First-principles data

| compound | space group | system | functional | remark | result | observed |
|---|---|---|---|---|---|---|
| Fm-3m Mg$_{2}$Si(111)/P-3m1 MgBe$_{2}$N$_{2}$(0001) interface | - | - | r²SCAN+rVV10 | - | work of separation 0.544 J m⁻²; shortest distance across the interface 2.40 Å; interface dipole 0.539 eV | - |
| AlAuBaIn$_{2}$ | I4mm | - | r²SCAN | - | density of states at the Fermi level with spin-orbit coupling 0.43 per eV per atom | - |
| TcBe8Al3 | P3m1 | - | r²SCAN | - | closest Be–Be contact distance 2.15 Å; first-neighbor distance r(Be–Al) 2.45 Å; first-neighbor distance r(Tc–Be) 2.49 Å | - |
| FeIr2 | P-3m1 | - | HSE | - | theoretical E$_{gap}$ 0.00 eV | - |
| Br$_{5}$Cs$_{6}$Hg | C2/m | - | r²SCAN+rVV10 shifted to the HSE06 gap | - | theoretical absorption threshold measured from the band-gap energy 0.03 eV; direct optical absorption onset E$_{onset}$ at 10 μm⁻¹ 5.02 eV; absorption coefficient at 589 nm from direct transitions 4.0 per μm; ideal PCE at 0.5 μm absorber thickness (direct transitions only) 16.9 % | - |
| Br$_{6}$Na$_{2}$PuRb | R3 | - | r²SCAN+rVV10 | - | Pu local moment 4.81 μ_B | - |
| P4$_{2}$/nmc HfO$_{2}$(001)/Fd-3m C(100) heterojunction, lattice match 4 | - | - | r²SCAN+rVV10 with HSE06 band edges | - | valence band step from C to HfO$_{2}$ -3.22 eV; conduction band step from C to HfO$_{2}$ -2.22 eV | the interface of C with HfO2: valence band offset = 2.6 eV (C's edge is the higher, 120 C ALD film on H-terminated diamond), conduction band offset = 2.7 eV (in size, 120 C ALD film on H-terminated diamond) |
| P2$_{1}$/c MoO$_{2}$(10-1)/P-4m2 AlInP$_{2}$(100) [zincblende (110)] interface | - | - | r²SCAN+rVV10 | this method failed a lab check: work of separation | work of separation 1.35 J m⁻² | - |
| AuCoS$_{2}$ | R-3m | 600 K | r²SCAN | - | median free path of the heat carriers 30 nm; median group velocity of heat-carrying phonons 3.3 km/s; median heat-carrier lifetime 8.4 ps | - |
| CeO$_{4}$Pu | R-3m | - | r²SCAN | - | effective mass of electrons in the (001) plane 4.0 m_e; electron effective mass along the c axis 8.1 m_e | - |
| As$_{3}$LaTh$_{2}$ | Immm | - | r²SCAN+rVV10 | - | magnetic moment per atom 0.00 μB per atom | - |
| cesium monoantimonide | P2$_{1}$2$_{1}$2$_{1}$ | - | r²SCAN+rVV10 | - | K/μ 2.68; longitudinal acoustic velocity 2.15 km/s; speed of sound (transverse waves) 1.07 km/s; v$_{m}$ 1.20 km/s; Debye temperature (Θ$_{D}$) 100 K; minimum lattice thermal conductivity κ$_{min}$ 0.19 W/m·K | - |
| CoSc$_{6}$Te$_{2}$ | P-62m | - | r²SCAN | - | occupation n_3d per Sc atom 2.0; mean energy of the filled scandium 3d states measured from the Fermi level -1.48 eV; occupation n_3d per Co atom 7.9; mean energy of the filled cobalt 3d states measured from the Fermi level -2.04 eV; occupation n_5s per Te atom 1.7; mean energy of the filled tellurium 5s states measured from the Fermi level -12.86 eV | - |
| AsBaLi$_{2}$P | I4mm | - | r²SCAN | - | formation enthalpy -1.02 eV atom⁻¹ | - |
| BCo$_{4}$Nd | P6/mmm | - | r²SCAN | - | Nd 5d partial density of states at the Fermi level per eV per Nd atom 0.33; Co 3d partial density of states at the Fermi level per eV per Co atom 0.56; B 2p partial density of states at the Fermi level per eV per B atom 0.21 | - |
| SSe$_{3}$Zn$_{4}$ | R3m | - | r²SCAN+rVV10 | - | equilibrium morphology flatness 1; weighted surface energy of the Wulff shape 0.57 J m⁻²; sphericity Ψ of the equilibrium particle shape 0.90 | - |